DFT results

Ti₂AlN(101̄0) on a Nb₂AlC(101̄0) substrate was studied in r2SCAN+rVV10, where its work of separation equals 4.49 J/m², its shortest distance across equals 2.11 Å and its contact potential equals -0.16 eV.